Simulation summary

Task: estimate the r2SCAN+U result for GdTiSiO5 (Pbam, #55).
Answer: volume of the unit cell 353.0 Å³ and number of formula units Z 4